Computed values

At the r2SCAN+U level, LiNi2P3O10 (space group P2_1/m, #11) shows a specific heat at constant volume at 298 K of 0.683 J/(g K).
According to revPBE+D3, defect chalcopyrite HgGa2Se4 (space group I-4) has an E_form of -0.47 eV per atom.
According to anisotropic Eliashberg theory in r2SCAN, TiNbAlC (space group P63mc) (spin-orbit: if heavy) has a T_c (anisotropic Eliashberg, r2SCAN, any SOC correction included) of 0.0 K.
At the r2SCAN meta-GGA level, Fe14ZnSi (space group P4/mmm) shows a free-carrier plasma frequency of 4.47 eV, a r.m.s. Fermi speed of 3.98 ×10⁵ m/s, a bulk resistivity × electron mean free path of 12.7 ×10⁻¹⁶ Ω m², a minimum plasma frequency of 4.34 eV, a maximum plasma frequency of 4.73 eV and a product of bulk resistivity and mean free path (ρ_0λ) along the optimal axis of 12.0 ×10⁻¹⁶ Ω m².
At the r2SCAN+rVV10 level, a PtSeS/MoxW1−xS2 (x = 0.75) van der Waals heterostructure shows a binding energy E_b of 16.02 meV/Å^2, an interlayer spacing of 3.358 angstrom and an interlayer dipole step of 0.032 eV.
According to r2SCAN+rVV10 with HSE06 band edges, a hexagonal CuAlO2(10-10)/Si(100) stack, lattice match 2 has a valence-band edge of CuAlO2 above that of Si of -1.82 eV and a conduction-band edge of CuAlO2 above that of Si of 0.563 eV.
According to r2SCAN+rVV10, LuRh2(100) with an In(001) overlayer has an interfacial work of separation of 2.96 J m-2, a shortest interatomic distance across the interface of 2.55 angstrom and a contact potential V_c of 0.0668 eV.
According to r2SCAN meta-GGA, a (001)-oriented FeCo3Ga4 surface (space group P4/mmm, #123) (terminated by a half-occupied layer of Ga, with Fe beneath and, on the other side, terminated by a half-occupied layer of Ga, with Co, Ga, Co, Ga and Co beneath) has a mean surface energy γ of 2.00 J m-2 and a mean tensile surface stress averaged over in-plane directions of 1.4 N/m.
At the r2SCAN meta-GGA level, BaMgO2 (space group P3_121, #152) (at 300 kelvin) shows a κ_ph ∥ a of 4.2 W/(m K), a κ_L along b of 4.2 W/(m K) and a c-axis phonon thermal conductivity k_ph of 4.4 W/(m K).
According to a learned potential, glassy Si29.5Y6.5O54.4N9.6 has a mass density of 2.907 g cm⁻³, an atomic number density of 72.630 atoms/nm³ and a mean cationic coordination number of 4.397.
According to r2SCAN meta-GGA, BaCoIrGe2 (space group I-4m2, #119) has a nearest-neighbour Co–Ge distance of 2.39 angstrom, a nearest-neighbour Ir–Ge distance of 2.39 angstrom and a nearest-neighbour Ba–Ge distance of 3.43 angstrom.
At the r2SCAN+SOC level, C19H17ClO (space group P2_1, #4) shows a valence-band spin-splitting energy of 0.00 meV and a spin splitting Δ_CB of 0.00 meV.
At the r2SCAN with HSE06 band edges level, Ba on Rb's site in Rb2ThF6 (space group P-62m) (in the growth that favours it most) (remark: further charges may be stable) shows a formation energy for E_F in the middle of the band gap of -2.69 eV.
At the r2SCAN+rVV10 level, ThNiSn(100) with a Ti5Si4(001) overlayer shows a shortest interatomic distance across the interface of 2.33 angstrom and a dipole potential step across the interface of -0.34 eV.
At the DFT-LDA level, LaSH (space group P-6m2, #187) shows an E_form of -1.74 eV per atom.
At the MACE-MPA-0 (machine-learned potential) level, BaSrMgB2O6 (space group Cm, #8) shows a shear modulus (VRH average) of 40.56 GPa, an E_VRH of 103.9 GPa, a Poisson's ratio (Voigt–Reuss–Hill average) of 0.280, a longitudinal sound speed in the polycrystalline material of 5.489 km/s, an aggregate shear-wave velocity V_S of 3.033 km/s and an elastic Debye temperature θ_D of 432.9 K.
According to r2SCAN with HSE06 band edges, Mg on Al's site in AlV3O9 (space group C2/c) has a zero-phonon transition energy for electron capture by the q = 0 defect of 3.05 eV, a Franck–Condon relaxation energy on electron trapping by the 0 charge state of 0.70 eV, an average phonon energy for electron capture in charge state 0 of 90 meV, a lower-bound Huang-Rhys factor for capture of an electron by the defect with charge 0 of 7.8, a configuration-coordinate crossing-point barrier for electron capture by the 0 charge state of 1.97 eV and an emission peak energy for radiative electron capture in charge state 0 of 2.35 eV.
According to r2SCAN+rVV10, Cr2SnC (space group R3m) has a volume per atom of 13.4 Å³ per atom.
At the r2SCAN meta-GGA level, MoAl3 (space group C2/m) shows an E_form of -0.35 eV per atom.
According to rVV10, PbSb2Te4 (space group R-3m, #166) has an E_form of -0.20 eV per atom.
According to r2SCAN meta-GGA, SrMg2Ir2 (space group I4/mmm, #139) has a principal EFG component V_zz at the Sr site of 3.88 ×10²¹ V/m², a strontium electric field gradient (EFG) asymmetry parameter of 0.00, a magnitude of the Sr quadrupole coupling constant of 28.6 MHz, a maximum strontium nuclear quadrupole resonance (NQR) frequency of 4.77 MHz, a principal EFG component V_zz at the Mg site of 0.75 ×10²¹ V/m² and a magnesium electric field gradient (EFG) asymmetry parameter of 0.00.
According to r2SCAN+SOC, Li on the Mg site in Mg4LaY (space group F-43m, #216) (1/32 substitution) has a density of states N(E) averaged over approximately E_F ± 0.4 eV of 0.922 states/eV per atom.
At the r2SCAN meta-GGA level, Y8Sn5P (space group I-4, #82) shows a 4d orbital population per Y atom (occupied states) of 2.0, an yttrium 4d band centre (filled states only, Fermi level at zero) of -2.25 eV, a 5s orbital population per Sn atom (occupied states) of 1.3, a tin 5s band centre (filled states only, Fermi level at zero) of -7.55 eV, a 5p orbital population per Sn atom (occupied states) of 3.2 and a tin 5p band centre (filled states only, Fermi level at zero) of -2.11 eV.
According to HSE06 hybrid DFT, Ca2SeS2 (space group C2/m, #12) has a calculated E_g of 1.80 eV.